1. Ba3Al(BO3)3 (R-3), O vacancy, site 18f at 0.04 0.14 0.38: HSE trap level Et − Ev (2+/0) 3.97 eV, trap depth Ec − Et (2+/0) 2.37 eV, trap level Et − Ev (0/−) 5.68 eV, trap depth Ec − Et (0/−) 0.66 eV, trap level Et − Ev (−/2−) 6.10 eV, trap depth Ec − Et (−/2−) 0.24 eV